First-principles data

Al3 As7 Ga2 In2 (R3m) by PET-OMat-S (machine-learned potential) → bulk modulus K 58 GPa
La2 Mg1 Ni2 (P4/mbm) by r2SCAN → phonon energy at 50% accumulation of the 77 K electrical resistivity 9.1 meV
Ac2 Fe2 Ge2 N1 (C2/m) by r2SCAN → N(EF) including spin-orbit coupling 0.24 per eV per atom
As3 Se1 Sn4 (C2/m) by r2SCAN+rVV10 → Sn 5s contribution to N(EF) in states per eV per Sn atom 0.20, Sn 5p contribution to N(EF) in states per eV per Sn atom 0.23, As 4s contribution to N(EF) in states per eV per As atom 0.029, As 4p contribution to N(EF) in states per eV per As atom 0.45, Se 4p contribution to N(EF) in states per eV per Se atom 0.37
amorphous ZrSiO4, Ti on Zr's site, mean over sites by HSE06 (remark: this method failed its lab check; a learned potential made the glass; only 1 of 6 sites gave a value) → U_eff (q = -1) 0.78 eV
Br2 O1 U1 (Cm) by r2SCAN+rVV10 → E_VBM − E_VBM(opposite spin) 1.46 eV, energy of the other spin channel's band edge above the conduction band minimum 0.72 eV
CrMn2Ni (P4/mmm), +1.5% uniaxial strain along [100], other dimensions held by LDA (remark: doubtful) → density of electronic states g(E) within roughly 0.2 eV on either side of the Fermi level 1.081 states/eV per atom, avg. Fermi velocity vF 1.972 10⁵ m/s, spin polarisation in the vicinity of the Fermi level -15.77 %, maximum site-projected spin moment 2.858 μ_B
S2 Se1 Te3 Zn6 (P3m1) by Stillinger-Weber (force field) (remark: without LO-TO splitting) → highest phonon wavenumber at q = 0 (without LO–TO splitting) 416 cm⁻¹
Sc2 Se3 (C2/m) by r2SCAN → calculated minimum direct energy gap 1.253 eV [observed: Sc2 Se3 (Fddd): band gap = 2.13 eV]
Mg1 Na2 S4 Zr1 (P2/m) by r2SCAN → zirconium 4d occupation number per atom 2.5, sulfur 3p occupation number per atom 5.1, occupied S 3p band centre relative to the VBM -1.93 eV
F1 Se1 Y1 (Cmcm) by r2SCAN → n-type DOS effective mass 5.5 m_e, Nc at 300 K 3.3e+20 per cm³, ΔE to next CB 0.00 eV, hole mass 0.77 m_e, mdh* 1.3 m_e, effective valence band density of states (300 K) 3.6e+19 per cm³
B2 Cr1 O6 Sc1 (R-3) by r2SCAN+U → effective valence band density of states (300 K) 1.7e+20 per cm³, VB1–VB2 splitting in the spin channel of the VBM 0.35 eV, energy offset to the valence-band maximum of the other spin channel 0.93 eV
O4 Si3 (P-1) by r2SCAN → calculated smallest valence-to-conduction band separation at the same k-point 2.63 eV
Mn2 O5 V1 (C2/c) by r2SCAN → net spin moment 0.00 Bohr magnetons per atom
double perovskite LiSm2IrO6 by r2SCAN → VB1–VB2 splitting in the spin channel of the VBM 0.00 eV
Cu1 Ga1 Zn1 (F-43m) by r2SCAN → C_abs/V of a small sphere in water (400–700 nm) 14 μm²/μm³, C_abs/V of a small sphere in water (700–1350 nm) 1.1 μm²/μm³
LaGdV2O8 (I-4m2) by r2SCAN with spin–orbit coupling → magnetization due to electron spin 0.47 T
Hf2 Si2 Ti1 (P4/mbm), (221)-oriented surface by r2SCAN → work function φ 4.02 eV
Ag1 S2 Se1 Sr1 Y1 (Cmcm) by r2SCAN shifted to the HSE06 gap → refractive index n (λ → ∞) 2.43, electronic dielectric constant 5.92, n at 589 nm 2.59, optical birefringence (λ → ∞) 0.040, Δn at 589 nm 0.051, E_onset (direct absorption, α = 1/μm) 2.73 eV
HoTi2Ga4 (I4/mmm), no spin by r2SCAN → shear modulus 62.9 GPa, Young's modulus of elasticity 158 GPa
As4 Be1 Cd1 Sn2 (I-4), interstitial H, in the growth that favours it most by r2SCAN+rVV10 with HSE06 band edges → defect formation enthalpy with the Fermi energy at midgap 1.60 eV
F6 Ir1 Li1 Tl1 (C2/c) by r2SCAN → V/N 16.3 Å3/atom
LuPd4In (F-43m) by r2SCAN → density of electronic states g(E) within roughly 0.2 eV on either side of the Fermi level 0.509 states/eV per atom
LiMnVF6 (P321), at 300 K by r2SCAN+U → cubic anharmonic force as a percentage of the harmonic force at classical thermal displacements 20, Γ_4ph as a percentage of Γ_total for heat-carrying phonons 6, coherence contribution to lattice thermal conductivity in percent 23
2H-WS2 (P63/mmc), +2.4% shear strain between [11-20] and [1-100] by DD-RSH-CAM → calculated band gap 1.70 eV [observed: unstrained WS2 (2H, P63/mmc): band gap = 1.35 eV (bulk)]
In3AlAs4 (P-43m), Cr on In's site by r2SCAN+rVV10, against HSE06's band edges → donor depth below Ec 0.73 eV, acceptor level above the VBM 0.73 eV, deepest defect level measured from the nearest band edge 0.31 eV, defect luminescence band maximum 0.52 eV, classical capture barrier height in the configuration coordinate diagram 0.34 eV
C1 P2 V6 (C2/m) by r2SCAN → first-neighbor distance r(V–C) 2.03 Å, first-neighbor distance r(V–P) 2.34 Å
Co(100) [Fm-3m] grown on Ti9Se2(010) [Pbam] by r2SCAN+rVV10 → ideal work of separation (W_sep) 3.21 J/m^2, closest atomic contact across the interface 2.42 Å
Ca4P2O (I4/mmm) by r2SCAN with spin–orbit coupling → thermoelectric power of the undoped crystal at 900 K -412 μV K⁻¹
C3 Si2 V1 (P3m1) by HSE06 → calculated band gap 0.00 eV
NaTlCaS2 (C2/m) by HSE06 → calculated minimum direct energy gap 2.900 eV
Cu1 Mn1 O14 P4 Ra2 (P1) by r2SCAN+U → electron effective mass along the a axis 10 m_e